DFT results

Ti5AgSb3 (titanium silver antimonide) (space group P63/mcm) | DFT (r2SCAN) | stiffness coefficient c11 210 GPa | stiffness coefficient c12 90.6 GPa | stiffness coefficient c13 49.0 GPa | stiffness coefficient c33 210 GPa | stiffness coefficient c44 51.4 GPa
CaYRh intermetallic (space group I4mm) | r2SCAN+rVV10 | Ca 3d contribution to N(E_F) in states per eV per Ca atom 0.27 | Y 4d contribution to N(E_F) in states per eV per Y atom 0.51 | Rh 4d contribution to N(E_F) in states per eV per Rh atom 0.31
ZrTaC2 (zirconium tantalum carbide) (space group R-3m) | DFT (r2SCAN) | electron–phonon coupling constant λ 0.58 | Σλ_ν/λ for the three lowest phonon branches (ν = 1–3) 43 % | T_c 4.2 K | T_c (anisotropic) 4.4 K | critical temperature T_c estimated with McMillan's equation 5.1 K | Allen–Dynes T_c 5.2 K
TiNi4Al5 (space group P4/mmm), +2% biaxial strain in the (001) plane | DFT (r2SCAN) | lattice constant a 2.916 Å | c-axis lattice parameter 15.06 Å | ρ_calc 5.414 g/cc | mean distance to the closest neighbouring atom 2.525 Å | min. Al–1NN distance 2.489 Å | longest center-to-vertex distance in the Al coordination polyhedron 2.496 Å
ScTiSbO6 (space group P-31c), at 600 K | DFT (r2SCAN) | phonon thermal conductivity (κ_ph) 3.6 W/(m·K) | isotopically pure lattice thermal conductivity 3.6 W/(m·K) | polycrystalline lattice thermal conductivity (100 nm grain size) 3.0 W/(m·K) | lattice thermal diffusivity 1.1 mm²/s | ρc_v 3.33 MJ/(m³ K) | heat-capacity-weighted relative anharmonic linewidth (% of phonon frequency) 4.6
ordered In0.25Ga0.75N (space group P3m1) | DFT (r2SCAN) | highest longitudinal-optic (LO) polar mode frequency 735 cm^-1
Pt5Ge2 (platinum germanide) (space group C2/c), (100)-oriented surface | RPBE (remark: on (100), next to Ge and Pt) | E_a(O2(g) dissociative adsorption, RPBE) 0.60 eV | RPBE transition-state energy for O2 dissociation 0.59 eV | DFT-RPBE energy of side-by-side O2 dissociation products -1.39 eV
RbCuScSe3 (space group P21/m) | r2SCAN+rVV10 | real part of the dielectric constant at a wavelength of 633 nm 4.3 | imaginary dielectric function ε_2(633 nm) 1.8
Cu4Al (space group I4/m) | DFT (r2SCAN) | reflectivity at 450 nm 42 % | reflectivity at 550 nm 70 % | reflectivity at 633 nm 92 % | reflectivity at 650 nm 92 %
RuAl2 (111) [Fddd]/Ca2Ge (100) [Pnma], lattice match 3 | r2SCAN+rVV10 | work of separation (WoS) 1.76 J/m^2 | smallest cross-interface atomic separation 2.57 Å | interfacial dipole 2.17 eV
Sn4N4At3Br (space group Fmm2) | rVV10 | softest optical mode frequency at q = 0 (negative if unstable) 29.80 cm^-1
Sr2Bi2O2S3 (space group C2/m), p-type carriers | r2SCAN + SOC | peak relaxation-time-normalized power factor at 300 K 8.4 ×10¹⁰ W/(m K² s) | peak relaxation-time-normalized power factor at 600 K 26 ×10¹⁰ W/(m K² s) | peak relaxation-time-normalized power factor at 900 K 43 ×10¹⁰ W/(m K² s)
olivine CoPO4, at 600 K | r2SCAN+U | phonon thermal conductivity (κ_ph) 3.5 W/(m·K) | isotopically pure lattice thermal conductivity 3.5 W/(m·K) | polycrystalline lattice thermal conductivity (100 nm grain size) 2.8 W/(m·K) | lattice thermal diffusivity 1.1 mm²/s | ρc_v 3.23 MJ/(m³ K) | heat-capacity-weighted relative anharmonic linewidth (% of phonon frequency) 4.3
LaNiAgAl5 (space group Imm2) | DFT (r2SCAN) | V/N 18.2 Å³ per atom
AcAlTeO6 (space group P-31c) | DFT (r2SCAN) | EFG tensor eigenvalue V_zz for Al 0.23 ×10²¹ V/m² | η of the EFG at Al 0.00 | Al quadrupolar coupling magnitude 0.801 MHz | maximum aluminum nuclear quadrupole resonance (NQR) frequency 0.240 MHz | EFG tensor eigenvalue V_zz for Ac -32.2 ×10²¹ V/m² | η of the EFG at Ac 0.00
CaNiVO(PO4)2 (space group Pnma), interstitial carbon atom | r2SCAN+U | binding energy (BE) of one additional C atom -4.58 eV | relaxation volume Ω_rel of an interstitial carbon atom 16.0 Å³ | ΔM_tot of the cell on adding one C atom 0.00 μ_B